Computed values

crystal  space group  method  result
Cu2 Hf1 Zn5  Immm  r2SCAN  formation energy relative to the convex hull 56 meV per atom; cohesive energy per atom 2.82 eV per atom; electronic DOS g(EF) 0.27 per eV per atom; bare electronic specific heat coefficient γ 5.12 mJ/(mol K²); density 9.16 g/cc; SOC-corrected formation energy -0.134 eV per atom
Ca8 Cu2 Pd1  Cm  r2SCAN  formation energy relative to the convex hull 97 meV per atom; cohesive energy per atom 2.70 eV per atom; electronic DOS g(EF) 0.71 per eV per atom; bare electronic specific heat coefficient γ 18.3 mJ/(mol K²); density 2.62 g/cc
Ge2 Ir1 La1 Rh1  I-4m2  r2SCAN  formation energy relative to the convex hull 2 meV per atom; cohesive energy per atom 5.77 eV per atom; electronic DOS g(EF) 0.36 per eV per atom; bare electronic specific heat coefficient γ 4.25 mJ/(mol K²); density 10.28 g/cc; SOC-corrected formation energy -0.913 eV per atom
Bi1 Cr1 Mg14  Amm2  r2SCAN  formation energy relative to the convex hull 70 meV per atom; cohesive energy per atom 1.84 eV per atom; electronic DOS g(EF) 0.36 per eV per atom; bare electronic specific heat coefficient γ 13.6 mJ/(mol K²); density 2.78 g/cc; SOC-corrected formation energy 0.026 eV per atom
Sc4Pd2Cu3  C2/m  r2SCAN  formation energy relative to the convex hull 86 meV per atom; cohesive energy per atom 4.46 eV per atom; electronic DOS g(EF) 0.55 per eV per atom; bare electronic specific heat coefficient γ 11.70 mJ/(mol K²); density 6.40 g/cc
As2 Cs2 Pb1 S6  P-3m1  r2SCAN+rVV10  formation energy relative to the convex hull 68 meV per atom; cohesive energy per atom 3.33 eV per atom; electronic DOS g(EF) 0.03 per eV per atom; bare electronic specific heat coefficient γ 0.8 mJ/(mol K²); density 4.18 g/cc; SOC-corrected formation energy -0.656 eV per atom
Al5 Cu1 Mn4  P4/mmm  r2SCAN  formation energy relative to the convex hull 1 meV per atom; cohesive energy per atom 3.78 eV per atom; electronic DOS g(EF) 0.31 per eV per atom; bare electronic specific heat coefficient γ 7.3 mJ/(mol K²); density 5.08 g/cc
Ni2 Rh1 W1  Pnma  r2SCAN  formation energy relative to the convex hull 0.0 meV per atom; cohesive energy per atom 5.83 eV per atom; electronic DOS g(EF) 0.63 per eV per atom; bare electronic specific heat coefficient γ 5.92 mJ/(mol K²); density 13.45 g/cc; SOC-corrected formation energy -0.143 eV per atom
Cr1 Fe1 Nb1  Amm2  r2SCAN  formation energy relative to the convex hull 101 meV per atom; cohesive energy per atom 4.78 eV per atom; electronic DOS g(EF) 0.78 per eV per atom; bare electronic specific heat coefficient γ 5.52 mJ/(mol K²); density 8.11 g/cc
Ce1 Mg1 Si2  I41/amd  r2SCAN  formation energy relative to the convex hull 0.0 meV per atom; cohesive energy per atom 4.34 eV per atom; electronic DOS g(EF) 0.42 per eV per atom; bare electronic specific heat coefficient γ 3.92 mJ/(mol K²); density 4.38 g/cc
Ti4Sb2N  Pbam  r2SCAN  formation energy relative to the convex hull 80 meV per atom; cohesive energy per atom 4.98 eV per atom; electronic DOS g(EF) 0.63 per eV per atom; bare electronic specific heat coefficient γ 10.50 mJ/(mol K²); density 6.31 g/cc; SOC-corrected formation energy -0.890 eV per atom
Al2 Mg1 Sc1  Cmcm  r2SCAN  formation energy relative to the convex hull 77 meV per atom; cohesive energy per atom 3.55 eV per atom; electronic DOS g(EF) 0.32 per eV per atom; bare electronic specific heat coefficient γ 3.00 mJ/(mol K²); density 2.75 g/cc
Ge6 Ir7 Y4  Im-3m  r2SCAN  formation energy relative to the convex hull 0.0 meV per atom; cohesive energy per atom 6.21 eV per atom; electronic DOS g(EF) 0.30 per eV per atom; bare electronic specific heat coefficient γ 12.2 mJ/(mol K²); density 12.15 g/cc; SOC-corrected formation energy -0.924 eV per atom
Cu1 Ir2 O6  P321  r2SCAN  formation energy relative to the convex hull 66 meV per atom; cohesive energy per atom 4.68 eV per atom; electronic DOS g(EF) 0.59 per eV per atom; bare electronic specific heat coefficient γ 12.42 mJ/(mol K²); density 9.95 g/cc; SOC-corrected formation energy -0.799 eV per atom
Ba2AgGaN  P21/m  r2SCAN+rVV10  formation energy relative to the convex hull 71 meV per atom; cohesive energy per atom 3.59 eV per atom; electronic DOS g(EF) 0.42 per eV per atom; bare electronic specific heat coefficient γ 4.90 mJ/(mol K²); density 5.71 g/cc
GdRhIn2  Cmcm  r2SCAN  formation energy relative to the convex hull 0.0 meV per atom; cohesive energy per atom 4.27 eV per atom; electronic DOS g(EF) 0.49 per eV per atom; bare electronic specific heat coefficient γ 4.60 mJ/(mol K²); density 9.30 g/cc
As2 Cu2 La1 Rb1  P-3m1  r2SCAN  formation energy relative to the convex hull 0.0 meV per atom; cohesive energy per atom 3.84 eV per atom; electronic DOS g(EF) 0.10 per eV per atom; bare electronic specific heat coefficient γ 1.50 mJ/(mol K²); density 5.74 g/cc
Hf3Pt12Sn  P4/mmm  r2SCAN  formation energy relative to the convex hull 0.0 meV per atom; cohesive energy per atom 6.63 eV per atom; electronic DOS g(EF) 0.13 per eV per atom; bare electronic specific heat coefficient γ 4.8 mJ/(mol K²); density 19.25 g/cc; SOC-corrected formation energy -0.938 eV per atom
Co5 Ga7 Zr1  Imm2  r2SCAN  formation energy relative to the convex hull 45 meV per atom; cohesive energy per atom 4.04 eV per atom; electronic DOS g(EF) 0.48 per eV per atom; bare electronic specific heat coefficient γ 14.8 mJ/(mol K²); density 8.24 g/cc
Au1 Sc2 Si2  P4/mbm  r2SCAN  formation energy relative to the convex hull 11 meV per atom; cohesive energy per atom 4.98 eV per atom; electronic DOS g(EF) 0.47 per eV per atom; bare electronic specific heat coefficient γ 5.60 mJ/(mol K²); density 6.54 g/cc; SOC-corrected formation energy -0.836 eV per atom
Zr5Ru6In  Immm  r2SCAN  formation energy relative to the convex hull 0.0 meV per atom; cohesive energy per atom 6.39 eV per atom; electronic DOS g(EF) 0.20 per eV per atom; bare electronic specific heat coefficient γ 5.5 mJ/(mol K²); density 9.51 g/cc
Eu3Co2In15  P4/mbm  r2SCAN  formation energy relative to the convex hull 3 meV per atom; cohesive energy per atom 2.90 eV per atom; electronic DOS g(EF) 0.43 per eV per atom; bare electronic specific heat coefficient γ 20.4 mJ/(mol K²); density 8.01 g/cc
La5Pb3Sb  P63/mcm  r2SCAN  formation energy relative to the convex hull 76 meV per atom; cohesive energy per atom 4.33 eV per atom; electronic DOS g(EF) 0.29 per eV per atom; bare electronic specific heat coefficient γ 6.12 mJ/(mol K²); density 7.73 g/cc; SOC-corrected formation energy -0.944 eV per atom
As4 Hf1 Ni2 Pd2 Ti1 Zr1  Pm  r2SCAN  formation energy relative to the convex hull 7 meV per atom; cohesive energy per atom 4.99 eV per atom; electronic DOS g(EF) 0.12 per eV per atom; bare electronic specific heat coefficient γ 3.2 mJ/(mol K²); density 8.67 g/cc; SOC-corrected formation energy -0.833 eV per atom
Ba3 Bi1 Ge2  Pmc21  r2SCAN  formation energy relative to the convex hull 66 meV per atom; cohesive energy per atom 3.52 eV per atom; electronic DOS g(EF) 0.46 per eV per atom; bare electronic specific heat coefficient γ 6.54 mJ/(mol K²); density 5.62 g/cc; SOC-corrected formation energy -0.829 eV per atom
As1 Au5 Mg6  Immm  r2SCAN  formation energy relative to the convex hull 80 meV per atom; cohesive energy per atom 3.07 eV per atom; electronic DOS g(EF) 0.32 per eV per atom; bare electronic specific heat coefficient γ 9.0 mJ/(mol K²); density 9.39 g/cc; SOC-corrected formation energy -0.558 eV per atom
Ru2 Sn7 Y3  Cmmm  r2SCAN  formation energy relative to the convex hull 95 meV per atom; cohesive energy per atom 4.44 eV per atom; electronic DOS g(EF) 0.56 per eV per atom; bare electronic specific heat coefficient γ 15.8 mJ/(mol K²); density 7.41 g/cc; SOC-corrected formation energy -0.458 eV per atom
Nb1 Ru2 Sc1  Pmma  r2SCAN  formation energy relative to the convex hull 25 meV per atom; cohesive energy per atom 6.33 eV per atom; electronic DOS g(EF) 0.28 per eV per atom; bare electronic specific heat coefficient γ 2.60 mJ/(mol K²); density 8.79 g/cc
Ba3GaSb  C2/m  r2SCAN+rVV10  formation energy relative to the convex hull 88 meV per atom; cohesive energy per atom 3.29 eV per atom; electronic DOS g(EF) 0.18 per eV per atom; bare electronic specific heat coefficient γ 2.15 mJ/(mol K²); density 4.91 g/cc; SOC-corrected formation energy -0.793 eV per atom
Al1 Fe1 O4  I41md  r2SCAN+U  formation energy relative to the convex hull 198 meV per atom; electronic DOS g(EF) 0.15 per eV per atom; bare electronic specific heat coefficient γ 2.04 mJ/(mol K²); density 4.50 g/cc
Ca12 Mg1 Sr3  P4/mmm  r2SCAN  formation energy relative to the convex hull 31 meV per atom; cohesive energy per atom 1.99 eV per atom; electronic DOS g(EF) 1.24 per eV per atom; bare electronic specific heat coefficient γ 46.9 mJ/(mol K²); density 1.82 g/cc
C3 Nb4 S3 Ta2  C2/c  r2SCAN  formation energy relative to the convex hull 62 meV per atom; cohesive energy per atom 7.02 eV per atom; electronic DOS g(EF) 0.43 per eV per atom; bare electronic specific heat coefficient γ 12.1 mJ/(mol K²); density 8.70 g/cc; SOC-corrected formation energy -0.905 eV per atom